First-principles data

When C15 TaCo2 (Fd-3m) is calculated with rev-vdW-DF2, the magnetization M is 0.20 Bohr magnetons per atom. We ran r²SCAN on hexagonal Ti2InC (P63/mmc) and found that its magnetization M is 0.00 Bohr magnetons per atom. We ran r²SCAN on Ba3Ag2 (R-3) and found that its magnetization M is 0.05 Bohr magnetons per atom. We ran HSE06+D3 on tetragonal Cd2AsI (I-42d) and found that its magnetization M is 0.00 Bohr magnetons per atom.